Computed values

elpasolite Cs₂KScCl₆ in Fm3̄m, #225, negative charge carriers (e⁻) by r2SCAN + SOC → S at carrier concentration 1e+18 cm⁻³ and T = 900 K -817 μV K⁻¹, S at carrier concentration 1e+19 cm⁻³ and T = 900 K -619 μV K⁻¹, S at carrier concentration 1e+20 cm⁻³ and T = 900 K -420 μV K⁻¹, S at carrier concentration 1e+21 cm⁻³ and T = 900 K -219 μV K⁻¹
CsUOsO₆ in Imma, #74 by r2SCAN shifted to the HSE06 gap → calculated offset of the absorption onset above the band gap 0.27 eV, direct absorption onset at α = 10 μm⁻¹ 2.07 eV, theoretical maximum power conversion efficiency of a 0.5 μm thick solar cell from direct absorption 22.7 %
Cs₂Pt in P3̄m1, #164 by HSE06+D3 → calculated min. direct gap 2.24 eV, calculated electronic band gap Eg with SOC included 1.72 eV, density ρ 6.34 g cm⁻³, formation energy ΔEcp relative to the most competing phases 144 meV atom⁻¹
Ca4Al6O12Te in I-43m, electrons by r2SCAN + SOC → peak relaxation-time-normalized power factor at room temperature 2.6 ×10¹⁰ W/(m K² s), peak relaxation-time-normalized power factor at 600 K 7.2 ×10¹⁰ W/(m K² s), peak relaxation-time-normalized power factor at 900 K 13 ×10¹⁰ W/(m K² s)
FeCoPt₂O₆ in Cmmm, #65 by SevenNet-l3i5 (machine-learned potential) → polycrystalline shear modulus in the Voigt-Reuss-Hill approximation 54.47 GPa, E_VRH 149.7 GPa, highest Γ-point phonon frequency of the simulation cell 658.8 cm-1, ΔE_mix vs. Cmmm CoPtO₃ and Cmmm FePtO₃ -28.67 meV atom⁻¹, Voigt-Reuss-Hill Poisson ratio ν_VRH 0.374, speed of sound (longitudinal, polycrystalline) 5.455 km/s
Cs2SrCaBr6 in Fm-3m by r2SCAN+rVV10 → energy above hull (E_hull) 22 meV atom⁻¹, cohesive energy 3.72 eV per atom, density ρ 3.75 g cm⁻³
ThVO₃ in Pnma, #62 by r2SCAN+U → atomic volume 13 A^3/atom
AcAg2F6 in C2/m by HSE06 → calculated spin-resolved band gap (one channel) 4.74 eV
Li₂Ba₃PaO₆ in P3̄m1, #164 by r2SCAN → VLT (10 nm film) 96 %, bandwidth of hyperbolic dispersion 0.74 eV, average interband contribution to Im(ε) in the 800–2500 nm range 0.37
MgZrPd₂Ag₂In₂ in P4̄m2, #115 by r2SCAN → reflectivity (450 nm) 44 %, reflectivity (550 nm) 47 %, reflectivity (633 nm) 55 %, reflectivity (650 nm) 56 %
Na₃PaZr₂Se₆ in P1̄, #2 by r2SCAN → 6d-projected electron count per Pa site in the occupied bands 2.6, 5f-projected electron count per Pa site in the occupied bands 1.8, occupied Pa 5f band center relative to the Fermi level -1.27 eV, 4d-projected electron count per Zr site in the occupied bands 2.9, occupied Zr 4d band center relative to the Fermi level -2.99 eV, 4p-projected electron count per Se site in the occupied bands 4.7
AgAu₃In in P2₁/m, #11 by r2SCAN → electric field gradient Vzz at Ag 1.53 ×10²¹ V/m², asymmetry parameter of the electric field gradient at Ag 0.33, electric field gradient Vzz at In -3.33 ×10²¹ V/m², asymmetry parameter of the electric field gradient at In 0.78, In quadrupolar coupling magnitude 62.2 MHz, highest In NQR frequency 9.84 MHz